Simulation summary

| formula | space group | method | calculated E_onset − Eg [eV] | direct absorption edge (α = 10 μm⁻¹) [eV] | α at 589 nm (direct transitions only) [per μm] | limiting efficiency of a 0.5-micrometre-thick solar cell based on the direct absorption spectrum [%] |
|---|---|---|---|---|---|---|
| SrSc2Se4 | #10 | r2SCAN+rVV10 shifted to the HSE06 gap | 1.03 | 2.89 | 0.087 | 7.3 |
| Rb2K2SI2 | #139 | r2SCAN+rVV10 shifted to the HSE06 gap | 0.24 | 4.96 | 0.00 | 9.9 |